Na3HfV2Se6 (space group C2/m)
functional: r²SCAN shifted to the HSE06 gap
long-wavelength limit of the optical refractive index n∞: 2.75
ε_inf: 7.55
index of refraction at 589 nm: 2.63
birefringence in the long-wavelength limit: 0.699
589 nm birefringence: 0.493
photon energy hν at the 1 per micron onset of direct absorption: 1.29 eV

Fe6InSi (space group P-6m2)
functional: PET-OMat-S (machine-learned potential)
compression modulus: 131 GPa

Be2Sn2AsP3 (space group C2), (111) surface
functional: r2SCAN meta-GGA
remark: may be polar
surface energy per unit area: 0.97 J m⁻²

cesium auride (space group Fm-3m, No. 225), temperature: 600, bands: hse06, carriers: electrons, doping: 19
functional: strained cells' levels (r²SCAN, without spin-orbit coupling)
CBM deformation potential E_def: 0.6 eV

W3MoS4O4 (space group Pm), -3% uniaxial strain along [100]
functional: BEEF-vdW
strain energy: 13.30 meV per atom
uniaxial stress (tension positive): -8.866 GPa

LaCrF6 (space group Fm-3m, No. 225)
functional: r²SCAN+U shifted to the HSE06 gap
photon energy hν at the 10 per micron onset of direct absorption: 8.60 eV
coefficient of direct absorption for 589 nm light: 0.00 per μm
ideal PCE at 0.5 μm absorber thickness (direct transitions only): 0.0 %

La3Pd8Ga3 (space group C2/m)
functional: r2SCAN meta-GGA
mean atomic volume: 19.2 Å³/atom

TaS2 (0001)/Sr2Nb2O7 (010) Schottky contact
functional: r²SCAN+rVV10 with HSE06 band edges
remark: this method failed a lab check: a barrier's change between two metals on one substrate
barrier height ΦBn: 2.66 eV
barrier height ΦBp: 1.39 eV

C2H2N6 (space group P21/c)
functional: r²SCAN+rVV10
linear pressure coefficient of Eg: -139 meV/GPa
computed dE_g/d ln V: 2.82 eV
computed direct band gap deformation potential ∂Eg,dir/∂ln V: 1.71 eV
bulk modulus of elasticity: 20.4 GPa

rocksalt lithium fluoride, at 300 K
functional: r2SCAN meta-GGA
50% thermal conductivity accumulation frequency: 179 cm-1
90% thermal conductivity accumulation frequency: 294 cm-1

Ba2SnTe2Se2 (space group P21/m, No. 11)
functional: r²SCAN+rVV10
energy above the hull (EAH): 0.0 meV per atom
cohesive energy Ec: 4.10 eV per atom
mass per unit volume: 5.43 g cm⁻³
formation energy per atom including spin-orbit coupling: -1.474 eV per atom

CaZnPF (space group P4/nmm, No. 129)
functional: r2SCAN meta-GGA
energy above the hull (EAH): 38 meV per atom
cohesive energy Ec: 4.04 eV per atom
mass per unit volume: 3.94 g cm⁻³

gallium(II) sulfide (space group R3m, No. 160), at 300 K
functional: r²SCAN+rVV10
median free path ℓ of the phonons that carry heat: 120 nm
median speed of heat-carrying phonons: 2.6 km/s
median lifetime of heat-carrying phonons: 41 ps

CaTi2O4-type iron chromite
functional: r²SCAN+U
hole effective mass along a: 3.0 m_e
hole effective mass along [010]: 16 m_e

MgAl2Se4 (space group I-4)
functional: PET-MAD-S 1.6 (machine-learned potential)
shear modulus (VRH average): 21.92 GPa
Young's modulus (Voigt–Reuss–Hill average): 55.22 GPa
elastic tensor component C11: 55.70 GPa
elastic tensor component C12: 23.81 GPa
elastic tensor component C13: 32.51 GPa
elastic tensor component C33: 56.91 GPa

PdAuAgSn (space group I-4m2, No. 119)
functional: MS2
N(E) within ~0.2 eV of EF: 0.361 states/eV per atom
mean Fermi velocity ⟨vF⟩: 9.605 10⁵ m/s

Hf4CoPd5Sn4 (space group P-42m, No. 111), double counting: fixed, bands: r2scan, kelvin: 600
functional: r²SCAN+DMFT at 600 K with a fixed double counting, paramagnetic
DMFT spectral gap in the paramagnetic state: 0.0 eV
maximum persistent local magnetic moment along one axis in the paramagnetic state (DMFT): 1.16 μ_B
largest unscreened (instantaneous) local moment along one axis within DMFT: 1.61 μ_B

Ba2YbRuO6 (space group Fm-3m, No. 225)
functional: r2SCAN meta-GGA
K/μ: 1.72
vl: 5.98 km/s
shear-wave speed cs: 3.42 km/s
mean acoustic wave velocity: 3.80 km/s
Debye temperature: 467 K
glass limit of κ_lat: 1.2 W m⁻¹ K⁻¹

Y3IrGe3 (space group C2/m, No. 12)
functional: r2SCAN meta-GGA
magnetization M: 0.00 μ_B/atom

CuHg2GaTe2S2 (space group P1, No. 1)
functional: DFT-LDA
alloy formation enthalpy from the I-4 parent compounds CuHg2GaTe4 and CuHg2GaS4: 20.03 meV per atom

Sc2AsTe (space group P63/mmc, No. 194)
functional: rev-vdW-DF2
N(E) within ~0.2 eV of EF: 0.534 states/eV per atom

wurtzite magnesium selenide (space group P63mc, No. 186), -2.25% uniaxial strain along [11-20]
functional: WC
computed band gap Eg: 2.57 eV
measured: unstrained MgSe (zincblende, F-43m): band gap = 4.0 eV

MgMn4S3Se2 (space group R3m, No. 160)
functional: HSE12
remark: not the ground state
largest on-site spin moment: 4.630 μ_B

Pb5SnS3Te3 (space group P3m1, No. 156)
functional: r2SCAN meta-GGA
computed direct gap Eg,dir: 0.650 eV